Ca<sub>3</sub>PtGa<sub>3</sub>Si<sub>2</sub> (space group P-62m) was studied in r²SCAN, where its volume-normalised absorption cross-section of a small spherical particle in water over 400–700 nm equals 14 μm²/μm³ and its volume-normalised absorption cross-section of a small spherical particle in water over 700–1350 nm equals 3.4 μm²/μm³.
Sc<sub>5</sub>MgGa<sub>4</sub> (space group P4/mmm) was studied in r²SCAN, where its volume-normalised absorption cross-section of a small spherical particle in water over 400–700 nm equals 15 μm²/μm³ and its volume-normalised absorption cross-section of a small spherical particle in water over 700–1350 nm equals 3.3 μm²/μm³.
ScZr2Pt9 (space group P4/mmm) was studied in r²SCAN, where its volume-normalised absorption cross-section of a small spherical particle in water over 400–700 nm equals 6.7 μm²/μm³ and its volume-normalised absorption cross-section of a small spherical particle in water over 700–1350 nm equals 2.0 μm²/μm³.
quadruple perovskite TmCu₃Mn₄O₁₂ was studied in r²SCAN+U, where its volume-normalised absorption cross-section of a small spherical particle in water over 400–700 nm equals 7.5 μm²/μm³ and its volume-normalised absorption cross-section of a small spherical particle in water over 700–1350 nm equals 3.3 μm²/μm³.
Within r²SCAN+rVV10, zinc monoantimonide (ZnSb) (space group P-1) is found to have a volume-normalised absorption cross-section of a small spherical particle in water over 400–700 nm of 7.4 μm²/μm³ and a volume-normalised absorption cross-section of a small spherical particle in water over 700–1350 nm of 2.3 μm²/μm³.
Ti<sub>5</sub>WGa<sub>4</sub> (space group P4/mmm) was studied in r²SCAN, where its volume-normalised absorption cross-section of a small spherical particle in water over 400–700 nm equals 12 μm²/μm³ and its volume-normalised absorption cross-section of a small spherical particle in water over 700–1350 nm equals 3.7 μm²/μm³.
La<sub>2</sub>Rh<sub>3</sub>Si (space group R-3m) was studied in r²SCAN, where its volume-normalised absorption cross-section of a small spherical particle in water over 400–700 nm equals 14 μm²/μm³ and its volume-normalised absorption cross-section of a small spherical particle in water over 700–1350 nm equals 5.0 μm²/μm³.
Sr<sub>10</sub>Si<sub>10</sub>O (space group Immm) was studied in r²SCAN, where its volume-normalised absorption cross-section of a small spherical particle in water over 400–700 nm equals 11 μm²/μm³ and its volume-normalised absorption cross-section of a small spherical particle in water over 700–1350 nm equals 5.9 μm²/μm³.
Within r²SCAN, Sc<sub>6</sub>AsTe<sub>3</sub>S<sub>2</sub> (space group C2/m) is found to have a volume-normalised absorption cross-section of a small spherical particle in water over 400–700 nm of 18 μm²/μm³ and a volume-normalised absorption cross-section of a small spherical particle in water over 700–1350 nm of 11 μm²/μm³.
PtAu<sub>2</sub>Sn<sub>6</sub> (space group P-31m) was studied in r²SCAN, where its volume-normalised absorption cross-section of a small spherical particle in water over 400–700 nm equals 12 μm²/μm³ and its volume-normalised absorption cross-section of a small spherical particle in water over 700–1350 nm equals 3.3 μm²/μm³.
Within r²SCAN, Ni<sub>8</sub>In<sub>2</sub>As (space group P4/mmm) is found to have a volume-normalised absorption cross-section of a small spherical particle in water over 400–700 nm of 21 μm²/μm³ and a volume-normalised absorption cross-section of a small spherical particle in water over 700–1350 nm of 3.5 μm²/μm³.
Within r²SCAN+rVV10, InGaTe (space group P3m1) is found to have a volume-normalised absorption cross-section of a small spherical particle in water over 400–700 nm of 9.8 μm²/μm³ and a volume-normalised absorption cross-section of a small spherical particle in water over 700–1350 nm of 3.2 μm²/μm³.
Within r²SCAN, La<sub>3</sub>Cu<sub>9</sub>Zn<sub>2</sub> (space group Immm) is found to have a volume-normalised absorption cross-section of a small spherical particle in water over 400–700 nm of 21 μm²/μm³ and a volume-normalised absorption cross-section of a small spherical particle in water over 700–1350 nm of 4.6 μm²/μm³.
CeNiGa (space group P-62m) was studied in r²SCAN, where its volume-normalised absorption cross-section of a small spherical particle in water over 400–700 nm equals 12 μm²/μm³ and its volume-normalised absorption cross-section of a small spherical particle in water over 700–1350 nm equals 4.0 μm²/μm³.
Within r²SCAN, Ca<sub>2</sub>Ni<sub>4</sub>GeSi<sub>3</sub> (space group P-4m2) is found to have a volume-normalised absorption cross-section of a small spherical particle in water over 400–700 nm of 29 μm²/μm³ and a volume-normalised absorption cross-section of a small spherical particle in water over 700–1350 nm of 4.9 μm²/μm³.
Within r²SCAN, C15 NbBe<sub>2</sub> is found to have a volume-normalised absorption cross-section of a small spherical particle in water over 400–700 nm of 14 μm²/μm³ and a volume-normalised absorption cross-section of a small spherical particle in water over 700–1350 nm of 3.9 μm²/μm³.